monoclinic Ta1 Te4 W1 (#8)
functional: r2SCAN+rVV10
unscreened plasma frequency: 2.44 eV
Fermi velocity vF (rms): 3.94 ×10⁵ m/s
product of resistivity and mean free path: 35.2 ×10⁻¹⁶ Ω m²
minimum plasma frequency: 1.34 eV
maximum plasma frequency: 3.39 eV
ρ × λ (best axis): 20.6 ×10⁻¹⁶ Ω m²

orthorhombic Au1 Sb1 (#63)
functional: r2SCAN+rVV10
unscreened plasma frequency: 6.72 eV
Fermi velocity vF (rms): 9.96 ×10⁵ m/s
product of resistivity and mean free path: 11.5 ×10⁻¹⁶ Ω m²
minimum plasma frequency: 4.26 eV
maximum plasma frequency: 8.45 eV
ρ × λ (best axis): 8.08 ×10⁻¹⁶ Ω m²

orthorhombic Al3 Ni1 Sc1 (#62)
functional: r2SCAN
unscreened plasma frequency: 3.54 eV
Fermi velocity vF (rms): 4.16 ×10⁵ m/s
product of resistivity and mean free path: 17.5 ×10⁻¹⁶ Ω m²
minimum plasma frequency: 2.19 eV
maximum plasma frequency: 4.94 eV
ρ × λ (best axis): 9.25 ×10⁻¹⁶ Ω m²

orthorhombic Mg14 Sn1 Y1 (#38)
functional: r2SCAN
unscreened plasma frequency: 4.26 eV
Fermi velocity vF (rms): 6.35 ×10⁵ m/s
product of resistivity and mean free path: 18.6 ×10⁻¹⁶ Ω m²
minimum plasma frequency: 3.64 eV
maximum plasma frequency: 4.58 eV
ρ × λ (best axis): 15.9 ×10⁻¹⁶ Ω m²

tetragonal Au1 Ge3 Pd4 Y2 (#115)
functional: r2SCAN
unscreened plasma frequency: 4.45 eV
Fermi velocity vF (rms): 4.70 ×10⁵ m/s
product of resistivity and mean free path: 12.4 ×10⁻¹⁶ Ω m²
minimum plasma frequency: 3.24 eV
maximum plasma frequency: 4.95 eV
ρ × λ (best axis): 9.98 ×10⁻¹⁶ Ω m²

orthorhombic Ga2 Ni2 Sr1 (#70)
functional: r2SCAN
unscreened plasma frequency: 3.38 eV
Fermi velocity vF (rms): 3.97 ×10⁵ m/s
product of resistivity and mean free path: 18.4 ×10⁻¹⁶ Ω m²
minimum plasma frequency: 3.02 eV
maximum plasma frequency: 3.77 eV
ρ × λ (best axis): 16.1 ×10⁻¹⁶ Ω m²

tetragonal In1 Mg1 Pt6 (#123)
functional: r2SCAN
unscreened plasma frequency: 5.44 eV
Fermi velocity vF (rms): 4.71 ×10⁵ m/s
product of resistivity and mean free path: 8.70 ×10⁻¹⁶ Ω m²
minimum plasma frequency: 5.31 eV
maximum plasma frequency: 5.50 eV
ρ × λ (best axis): 8.43 ×10⁻¹⁶ Ω m²

trigonal Cu2 Ge2 Mg1 Y1 (#164)
functional: r2SCAN
unscreened plasma frequency: 5.04 eV
Fermi velocity vF (rms): 7.10 ×10⁵ m/s
product of resistivity and mean free path: 14.8 ×10⁻¹⁶ Ω m²
minimum plasma frequency: 4.69 eV
maximum plasma frequency: 5.67 eV
ρ × λ (best axis): 11.8 ×10⁻¹⁶ Ω m²

hexagonal Na1 Sb1 Sn1 (#186)
functional: r2SCAN+rVV10
unscreened plasma frequency: 0.32 eV
Fermi velocity vF (rms): 2.47 ×10⁵ m/s
minimum plasma frequency: 0.27 eV
maximum plasma frequency: 0.39 eV
ρ × λ (best axis): 928 ×10⁻¹⁶ Ω m²

monoclinic C1 Ca2 Ge2 Os2 (#12)
functional: r2SCAN
unscreened plasma frequency: 3.42 eV
Fermi velocity vF (rms): 4.95 ×10⁵ m/s
product of resistivity and mean free path: 22.2 ×10⁻¹⁶ Ω m²
minimum plasma frequency: 1.97 eV
maximum plasma frequency: 4.51 eV
ρ × λ (best axis): 13.3 ×10⁻¹⁶ Ω m²

tetragonal Au3 Cd1 (#139)
functional: r2SCAN
unscreened plasma frequency: 7.29 eV
Fermi velocity vF (rms): 12.7 ×10⁵ m/s
product of resistivity and mean free path: 12.3 ×10⁻¹⁶ Ω m²
minimum plasma frequency: 6.43 eV
maximum plasma frequency: 7.69 eV
ρ × λ (best axis): 11.2 ×10⁻¹⁶ Ω m²

monoclinic Ca3 Cu4 Sn4 (#12)
functional: r2SCAN
unscreened plasma frequency: 4.25 eV
Fermi velocity vF (rms): 5.92 ×10⁵ m/s
product of resistivity and mean free path: 17.0 ×10⁻¹⁶ Ω m²
minimum plasma frequency: 3.18 eV
maximum plasma frequency: 5.08 eV
ρ × λ (best axis): 11.9 ×10⁻¹⁶ Ω m²